DFT results

At the PET-MAD-S 1.6 (machine-learned potential) level, Zn$_4$SSe$_3$ [Pmc2$_1$, orthorhombic] shows a volume of the unit cell of 351.1 Å³ and a number of formula units Z of 2.
At the GGA-PBEsol level, NbSF2 [P4/mmm] shows a unit-cell volume (Z = 1) of 76.78 Å³.
At the r²SCAN level, scheelite ScPO$_4$ shows a unit cell volume of 229.9 Å³ and a number of formula units Z of 4.
According to PET-OMat-S (machine-learned potential), Mn$_3$Ge [Pm$\bar{3}$n, cubic] has a unit-cell volume (8 atoms) of 93.77 Å³.
At the GGA-PBE level, TiBe$_2$H$_2$ [P6/mmm, hexagonal] shows a unit-cell volume (Z = 1) of 36.15 Å³ and a volume per atom of 7.230 Å³.
At the GGA-PBEsol level, CrAg5 [Cmmm] shows a volume of the unit cell (12 atoms) of 197.9 Å³.
At the r²SCAN level, HoSe$_2$ [P4/nmm, tetragonal] shows a unit cell volume of 135.0 Å³ and a number of atoms in the cell of 6.
At the GGA-PBEsol level, BaMgPH [P3m1, trigonal] shows a cell volume V of 81.27 Å³ and a number of formula units Z of 1.